Simulation summary

Calculations on Sn3SbTe4 (I4/mmm, #139) with r²SCAN+rVV10 yield an average volume per atom of 31.4 Å^3/atom.